Computed values

At the r2SCAN+U level, a random alloy of GdTi$_x$Al$_{1-x}$O$_3$ (x = 0.125) [Pnma] shows an enthalpy of mixing of 10.4 meV atom⁻¹, a regular solution parameter Ω of 0.473 eV per shared site, a net spin magnetic moment per atom of 1.37 Bohr magnetons per atom, a theoretical density of 7.37 g/cc and a relative excess volume V^E/V$_{Vegard}$ of 0.3 %.
At the r2SCAN+rVV10 level, a random alloy of Ge0.633Pt0.367Te [Fm-3m] shows an enthalpy of mixing of 34.5 meV atom⁻¹, a regular solution parameter Ω of 0.297 eV per shared site, a theoretical density of 8.61 g/cc and a relative excess volume V^E/V$_{Vegard}$ of -4.7 %.
According to DFT-r2SCAN, a random alloy of (Ag$_x$Cu$_{1-x}$)$_2$ZnSnS$_4$ (x = 0.6335) [I$\bar{4}$2m] has an enthalpy of mixing of 8.7 meV atom⁻¹, a regular solution parameter Ω of 0.150 eV per shared site, a theoretical density of 4.74 g/cc and a relative excess volume V^E/V$_{Vegard}$ of -0.2 %.
According to DFT-r2SCAN, a random alloy of Y0.75Sc0.25VO4 [I41/a] has an enthalpy of mixing of 7.3 meV atom⁻¹, a regular solution parameter Ω of 0.232 eV per shared site, a theoretical density of 4.66 g/cc and a relative excess volume V^E/V$_{Vegard}$ of 0.1 %.
According to DFT-r2SCAN, a random alloy of Zr0.25Y0.75B12 [Fm-3m] has an enthalpy of mixing of -2.9 meV atom⁻¹, a regular solution parameter Ω of -0.201 eV per shared site, a theoretical density of 3.50 g/cc and a relative excess volume V^E/V$_{Vegard}$ of 0.0 %.
At the DFT-r2SCAN level, a random alloy of ScMg0.733Al0.267 [Pm-3m] shows an enthalpy of mixing of -14.3 meV atom⁻¹, a regular solution parameter Ω of -0.146 eV per shared site, a theoretical density of 2.64 g/cc and a relative excess volume V^E/V$_{Vegard}$ of -0.5 %.
At the DFT-r2SCAN level, a random alloy of GdGa$_x$Sc$_{1-x}$O$_3$ (x = 0.875) [Pnma] shows an enthalpy of mixing of 3.4 meV atom⁻¹, a regular solution parameter Ω of 0.153 eV per shared site, a net spin magnetic moment per atom of 0.00 Bohr magnetons per atom, a theoretical density of 7.93 g/cc and a relative excess volume V^E/V$_{Vegard}$ of 0.1 %.
According to r2SCAN+rVV10, a random alloy of Mo$_x$Zr$_{1-x}$Se$_2$ (x = 0.95) [R3m] has an enthalpy of mixing of 15.1 meV atom⁻¹, a regular solution parameter Ω of 0.952 eV per shared site, a net spin magnetic moment per atom of 0.00 Bohr magnetons per atom, a theoretical density of 6.77 g/cc and a relative excess volume V^E/V$_{Vegard}$ of -0.7 %.
At the DFT-r2SCAN level, a random alloy of Gd$_2$Si$_{0.125}$Ge$_{0.875}$O$_5$ [P2$_1$/c] shows an enthalpy of mixing of 1.8 meV atom⁻¹, a regular solution parameter Ω of 0.134 eV per shared site, a net spin magnetic moment per atom of 0.00 Bohr magnetons per atom, a theoretical density of 7.06 g/cc and a relative excess volume V^E/V$_{Vegard}$ of 0.0 %.
At the DFT-r2SCAN level, a random alloy of GaP0.25As0.75 [P63mc] shows an enthalpy of mixing of 4.5 meV atom⁻¹, a regular solution parameter Ω of 0.048 eV per shared site, a theoretical density of 5.02 g/cc and a relative excess volume V^E/V$_{Vegard}$ of -0.1 %.
According to DFT-r2SCAN, a random alloy of Ru$_x$Rh$_{1-x}$Al (x = 0.5) [Pm$\bar{3}$m] has an enthalpy of mixing of -46.8 meV atom⁻¹, a regular solution parameter Ω of -0.374 eV per shared site, a theoretical density of 8.11 g/cc and a relative excess volume V^E/V$_{Vegard}$ of -0.3 %.
At the DFT-r2SCAN level, a random alloy of Cr2.5V2.5Si3 [I4/mcm] shows an enthalpy of mixing of 0.5 meV atom⁻¹, a regular solution parameter Ω of 0.003 eV per shared site, a theoretical density of 5.61 g/cc and a relative excess volume V^E/V$_{Vegard}$ of 1.1 %.